Computed values

PbFCl-type barium fluorochloride / rev-vdW-DF2 / unit-cell volume (Z = 2): 138.5 Å³ / volume per atom: 23.09 Å³
trigonal Ga$_4$SeS$_3$ [P3m1, No. 156] / PET-OMAD-S+D3(BJ) (machine-learned potential) / unit-cell volume: 167.2 Å³ / number of formula units Z: 1 / volume per atom: 20.90 Å³
orthorhombic Cu$_2$CsCl$_3$ [Cmcm, No. 63] / r²SCAN+rVV10 / unit-cell volume: 586.8 Å³ / number of atoms in the cell: 24
BaCaZr2O6 (barium calcium zirconium oxide) [No. 123] / rigid-ion Morse (force field) / unit-cell volume: 143.9 Å³ / number of formula units Z: 1
InAl2P2Sb [I-4m2] / SCAN / unit-cell volume: 298.1 Å³ / number of atoms in the cell: 12
rhombohedral Bi$_2$Cs$_3$F$_9$ [R$\bar{3}$m, No. 166] / r²SCAN+rVV10 / unit-cell volume (hexagonal axes, Z = 3): 1040 Å³
tetragonal HgCd$_3$S$_3$Se [P4/mmm, No. 123] / LDA / unit-cell volume: 159.9 Å³ / number of formula units Z: 1
CsSc(CO3)2 [No. 166] / HSE06 / unit-cell volume (hexagonal axes): 445.5 Å³ / number of formula units Z: 3 / volume per atom: 14.85 Å³
monoclinic Ni$_5$V [C2/m, No. 12] / r²SCAN+rVV10 / unit-cell volume: 127.1 Å³ / number of formula units Z: 2
hexagonal lithium monoboride [P6$_3$/mmc, No. 194] / PBEsol+SOC / unit-cell volume (4 atoms): 42.44 Å³
cubic tin disulfide [Fd$\bar{3}$m, No. 227] / HSE06 / unit-cell volume (Z = 16): 1132 Å³
triclinic C$_8$H$_{12}$P$_4$ [P$\bar{1}$, No. 2] / rVV10 / unit-cell volume: 291.5 Å³ / number of formula units Z: 1
hexagonal PdSrO$_3$ [P6$_3$22, No. 182] / PBEsol / unit-cell volume: 149.4 Å³ / number of atoms in the cell: 10 / volume per atom: 14.94 Å³
rhombohedral HfSiC$_2$ [R3m, No. 160] / LDA / unit-cell volume (hexagonal axes, Z = 3): 152.8 Å³
tetragonal FeNb$_2$ [I4/mmm, No. 139] / r2SCAN / unit-cell volume: 96.14 Å³ / number of atoms in the cell: 6
hexagonal TaZr$_5$ [P$\bar{6}$2m, No. 189] / OFR2 / unit-cell volume: 131.8 Å³ / number of formula units Z: 1
Ca2WSeO8 [P2/c] / PET-OMAD-S+D3(BJ) (machine-learned potential) / unit-cell volume (Z = 2): 293.9 Å³ / volume per atom: 12.24 Å³
orthorhombic VYO$_3$ [Imma, No. 74] / CHGNet 0.3.0 (machine-learned potential) / unit-cell volume (20 atoms): 237.6 Å³
orthorhombic AuMgCa$_2$ [Cmmm, No. 65] / LDA / unit-cell volume (8 atoms): 198.1 Å³
rhombohedral bismuth magnesium titanate [R3, No. 146] / r2SCAN / unit-cell volume (hexagonal axes, 30 atoms): 378.3 Å³ / volume per atom: 12.61 Å³
tetragonal SnGa$_2$CdAs$_4$ [I$\bar{4}$2m, No. 121] / vdW-DF3-opt2 / unit-cell volume (16 atoms): 408.9 Å³
Hf2ZrTiWN5 [Imm2] / PBEsol / unit-cell volume (20 atoms): 214.9 Å³
Ba6Sr2Ni [Fm-3m] / r2SCAN / unit-cell volume (Z = 4): 2067 Å³
trigonal Cd$_2$AsI [P3m1, No. 156] / LDA / unit-cell volume: 127.8 Å³ / number of formula units Z: 1 / volume per atom: 31.95 Å³
B1 lutetium nitride / PBE / unit-cell volume (8 atoms): 108.0 Å³
cubic CoTi [Pm$\bar{3}$m, No. 221] / PBE (remark: not the ground state) / unit-cell volume (Z = 1): 26.56 Å³
rhombohedral Al$_2$NP [R3m, No. 160] / PBE / unit-cell volume (hexagonal axes): 184.2 Å³ / number of formula units Z: 3
hexagonal Pd$_2$Si$_3$ [P6$_3$/mmc, No. 194] / r²SCAN+rVV10 / unit-cell volume: 156.3 Å³ / number of atoms in the cell: 10
tetragonal WRuHfN$_3$ [I4mm, No. 107] / PBEsol / unit-cell volume: 128.8 Å³ / number of atoms in the cell: 12
brannerite-type thorium titanate / HSE06 / unit-cell volume (18 atoms): 230.2 Å³
orthorhombic Al$_3$PAsSb [Imm2, No. 44] / PBE+D3 / unit-cell volume: 294.4 Å³ / number of formula units Z: 2
rhombohedral NbScMg$_2$O$_6$ [R3, No. 146] / r²SCAN+rVV10 / unit-cell volume (hexagonal axes, 30 atoms): 328.2 Å³